Y2PtSi2 in C2/m by r²SCAN (remark: metallic, and in good metals electrons carry most of the heat) -> B/G 1.72, longitudinal wave speed c_L 5.25 km/s, speed of sound (transverse waves) 3.00 km/s, average sound velocity 3.34 km/s, characteristic Debye temperature Θ 366 K, lower limit of lattice thermal conductivity 0.85 W/m·K
Y2MgSe in R-3m by r2SCAN+rVV10 -> ε′(633 nm) 2.3, dielectric loss factor ε″ at 633 nm wavelength 17
KTl3Cr2V2Cl10F2 in P1 by r²SCAN -> volume 24.6 Å³/atom
SrCu6Al in Immm, #71 by r²SCAN -> reflectance (λ = 450 nm) 59 %, reflectance (λ = 550 nm) 67 %, reflectance (λ = 633 nm) 75 %, reflectance (λ = 650 nm) 76 %
rosiaite-type manganese antimonate, for T = 600 K by r2SCAN+U -> median mean free path of heat carriers 18 nm, median group velocity of heat-carrying phonons 3.0 km/s, κ-weighted median phonon relaxation time 5.1 ps
RbNaZn3O4 in Cm by r²SCAN -> electron effective mass along the b axis 0.28 mₑ, electron effective mass along a direction 18° from [001] 0.29 mₑ, effective mass of conduction electrons along a direction inclined 18° to the reciprocal lattice vector a* 0.35 mₑ
Ti4SiN3 in P63/mmc, #194 by the RPA on the rivals' mixture (on r2SCAN's orbitals) -> E_RPA(compound) − E_RPA(competing phases) 17 meV per atom
P21/c NdSe2(100) on P4mm BaTiO3(100) by r2SCAN+rVV10 with HSE06 band edges (remark: 4f levels left out) -> VBM of the film relative to the substrate 1.30 eV, CBM of the film relative to the substrate -1.54 eV
molybdenum sulfide selenide in P-6m2, #187, manganese at the molybdenum position, Wyckoff position 1d (1/3, 2/3, 0.5), most favorable growth conditions for the defect by r2SCAN+rVV10 with HSE06 band edges -> formation energy (E_F = E_g/2) 1.36 eV
Al3AsSb2 in I-4m2, -1.5% uniaxial strain along [001] by RS-DDH -> computed electronic band gap 1.44 eV
La3Rh2Ga4 in C2/m by r²SCAN -> reflectance (λ = 450 nm) 49 %, reflectance (λ = 550 nm) 52 %, reflectance (λ = 633 nm) 55 %, reflectance (λ = 650 nm) 56 %
Rb3VF6 in C2/m by r2SCAN+U -> dE_g/dP -7.6 meV/GPa, computed band gap volume deformation potential 0.28 eV, computed rate of change of the minimum vertical gap with the natural logarithm of volume 0.28 eV, fractional change in magnetic moment per fractional change in volume 0.02, hydrostatic bulk modulus 36.3 GPa
2H-molybdenum disulfide, pair made of chlorine at the sulfur position and a vacancy on the molybdenum sublattice by HSE06 (remark: Cl_S–v_Mo(-3) may not be converged; v_Mo(-3) may not be converged) -> association energy (energy released on pairing) for E_F at the CBM 2.14 eV
MgPd15Cu4 in P4/mmm, #123 by r²SCAN -> volume 14.3 Å³/atom
BaCaAg2P2 in P-3m1, #164 by r2SCAN with spin–orbit coupling (remark: The undoped crystal's own electrons and holes change the coefficient by 10 μV/K or more up to 10¹⁹ per cm³ at 600 K and up to 10¹⁹ at 900 K, and the second set's often at heavier doping and lower temperature too. Those values hang on the gap, and on giving electrons and holes the same relaxation time. r2SCAN usually makes a gap too narrow. HSE06 gives these bands a gap of 0.55 eV) -> σ_a/τ (undoped, 300 K) 0.025 ×10¹⁸ per Ω m s, σ_a/τ (undoped, 600 K) 0.87 ×10¹⁸ per Ω m s, σ_a/τ (undoped, 900 K) 3.6 ×10¹⁸ per Ω m s, conductivity-to-relaxation-time ratio (undoped, c direction, 300 K) 0.0075 ×10¹⁸ per Ω m s, conductivity-to-relaxation-time ratio (undoped, c direction, 600 K) 0.21 ×10¹⁸ per Ω m s, conductivity-to-relaxation-time ratio (undoped, c direction, 900 K) 0.76 ×10¹⁸ per Ω m s
Ca2La2MgTi3O12 in P1, #1 by r2SCAN+rVV10 -> modulus of rigidity 96 GPa, modulus of elasticity 244 GPa
Ag2BeSiSe4 in I-4, #82, selenium on the silicon site by r2SCAN with HSE06 band edges (remark: further charges may be stable) -> number of unpaired electrons in the +1 charge state 1, number of unpaired electrons in the 0 charge state 0.00, number of unpaired electrons in the -1 charge state 1, number of unpaired electrons in the -2 charge state 0.00
Heusler AgAuZn2 by r²SCAN -> ε″ (interband, 3 eV) 11, ε″ (interband, 5 eV) 3.3
Rb3UTe4 in P2/c, #13 by r2SCAN+rVV10 -> electron m* (∥ c) 3.5 mₑ, electron effective mass along the b axis 33 mₑ
ordered Cs0.75Rb0.25H in I4/mmm, #139 by r2SCAN+rVV10 -> average atomic basin volume of cesium from Bader analysis 42.1 Å^3, average atomic basin volume of rubidium from Bader analysis 32.8 Å^3, average atomic basin volume of hydrogen from Bader analysis 20.2 Å^3
CsSrLaBr6 in P-31c, #163 by HSE06 -> computed electronic band gap 5.89 eV
BaPbSe2 in I41/amd, #141 by r2SCAN+rVV10 -> magnetic moment per atom 0.00 μB/atom
SrPd2Zn3 in P6/mmm, #191 by r²SCAN -> minimum Pd–Zn interatomic distance 2.62 Å, minimum Sr–Pd interatomic distance 3.20 Å
Ti8GaGe2 in C2/m, #12 by r²SCAN -> Ge 4s PDOS per atom integrated over occupied states 1.4, occupied Ge 4s band center relative to the Fermi level -9.29 eV, Ge 4p PDOS per atom integrated over occupied states 3.3, occupied Ge 4p band center relative to the Fermi level -3.20 eV